First-principles data

compound; space group; functional; remark; result; lab value
NaMgCo2F8; Cmmm, No. 65; HSE06; -; computed E_g^dir 0.61 eV; -
C17H16O3S; P-1; HSE06; -; "computed E_g^dir 3.86 eV; computed E_g^SOC 3.86 eV"; -
Sr7SnN6; Pbcn, No. 60; HSE06; -; "computed E_g^dir 1.99 eV; computed E_g^SOC 1.95 eV; computed direct band gap with SOC 1.99 eV"; -
BaPt2As2; C2/m, No. 12; HSE06; -; "computed E_g^dir 0.53 eV; computed E_g^SOC 0.00 eV"; -
Nb3SeI3Br4; P3m1, No. 156; r2SCAN+rVV10; -; "computed E_g^dir 0.87 eV; computed E_g^SOC 0.82 eV"; -
CeY2I6; C2/m; r2SCAN+rVV10; -; computed E_g^dir 0.28 eV; -
C12H12Br2MnN4O2; C2/c, No. 15; HSE06; -; computed E_g^dir 2.71 eV; -
BaCdAsI; R-3m; HSE06; -; "computed E_g^dir 1.20 eV; computed E_g^SOC 1.09 eV; computed direct band gap with SOC 1.09 eV"; -
C10H10O4; P-1, No. 2; HSE06; -; "computed E_g^dir 4.51 eV; computed E_g^SOC 4.49 eV"; -
EuCr(PO4)2; C2/c, No. 15; HSE06; -; computed E_g^dir 1.04 eV; -
ordered BaHf0.5Zr0.5O3; Fm-3m, No. 225; HSE06; -; "computed E_g^dir 4.91 eV; computed E_g^SOC 4.86 eV; computed direct band gap with SOC 4.86 eV"; -
Cs2HfO3; Cmcm; HSE06; -; "computed E_g^dir 5.45 eV; computed E_g^SOC 5.41 eV; computed direct band gap with SOC 5.45 eV"; -
cubic dysprosium oxide; -; AM05; 4f levels left out; computed E_g^dir 4.10 eV; band gap 4.9 eV
Ba4ZrO6; R-3c; GW (G0W0 from r2SCAN); -; "computed E_g^dir 4.99 eV; quasiparticle weight at the valence band maximum 0.76; Z_CBM 0.83; computed E_g^SOC 4.99 eV; computed direct band gap with SOC 4.99 eV"; -
Cs3Rb6Tl3Re12Te29Se; R3, No. 146; HSE06; -; computed E_g^dir 1.80 eV; -
Sr2YCo2GaO7; Ima2; HSE06; -; computed E_g^dir 3.29 eV; -